Calculated properties

r²SCAN+rVV10 predicts that amorphous As₁₈Se₈₂ (remark: a learned potential made the glass; its conductivities tend to be high) has a Cahill-Watson-Pohl minimum thermal conductivity at room temperature of 0.24 W m⁻¹ K⁻¹, a Cahill–Pohl κ_min(T → ∞) of 0.24 W m⁻¹ K⁻¹, a speed of sound (longitudinal) of 2.03 km/s and a transverse sound velocity vt of 1.07 km/s.

DFT-r2SCAN predicts that ZnAlF5 (space group C2/c) has an electron effective mass mn* (density of states) of 0.57 m_0, a conduction-band effective DOS at room temperature of 1.1e+19 cm⁻³, a splitting between the lowest and second-lowest conduction bands of 2.72 eV, a mh of 13 m_0, a density of states effective mass of holes of 18 m_0 and a hole effective density of states (Nv) at room temperature of 1.9e+21 cm⁻³.

DFT-HSE06 gives C₁₃H₁₃N₃O₅ (space group P1̄) a calculated direct band gap of 2.07 eV and a calculated band gap with SOC of 2.06 eV.

DFT-r2SCAN predicts that ErPtGe₂ (space group Immm) has an elastic constant C44 of 73.3 GPa, an elastic constant C55 of 36.2 GPa and an elastic constant C66 of 54.4 GPa.

DFT-r2SCAN predicts that Zr₂RhGa₃ (space group Cm) has a C_abs/V of a small sphere in water (400–700 nm) of 13 μm²/μm³ and a C_abs/V of a small sphere in water (700–1350 nm) of 5.5 μm²/μm³.

r²SCAN with HSE06 band edges predicts that Ba-site K (KBa) in Ba₃Sr₄O₇ (space group Immm) (site 4i at 0 0 0.15) (remark: further charges may be stable) has a photoluminescence linewidth at room temperature for recombination of a conduction-band electron with the defect in charge state 0 of 0.51 eV.

r²SCAN with spin–orbit coupling predicts that C₇H₁₀N₂ (space group P2₁/c) has a spin-orbit-induced spin splitting in the valence band of 0.00 meV, a linear-in-k valence-band spin-splitting parameter of 0.00 eV Å, a CB spin splitting of 0.00 meV and a SOC-induced spin-splitting parameter α (conduction band) of 0.00 eV Å.

B1WC gives marcasite FeS₂ (at 8 GPa) a calculated direct gap Eg,dir of 2.815 eV.

DFT-PBEsol predicts that V2CrFe9 (space group P4/mmm) (remark: doubtful: it relaxed to a cell whose proportions differ from the given one's by over 8%) has a ΔHf of -0.08 eV/atom.

DFT-r2SCAN predicts that Pt₁₂Cu₃Ga (space group P4/mmm) has a calculated band gap with SOC of 0.00 eV.

DFT-PBEsol predicts that Si₁₀GeC (space group Cm) has a N(E) within ~0.4 eV of EF of 0.091 states/eV per atom, a G_Hill of 62.23 GPa, a Young's modulus (Voigt–Reuss–Hill average) of 153.8 GPa, a max. Γ phonon freq. (computed cell) of 684.6 cm-1, an excess enthalpy over a mechanical mixture of P3m1 Si₅C and P3m1 Si₅Ge of -4.755 meV per atom and a Poisson's ratio (Hill) of 0.236.

DFT-r2SCAN predicts that KBaPaO₄ (space group I4mm) has a calculated bandgap of 3.70 eV.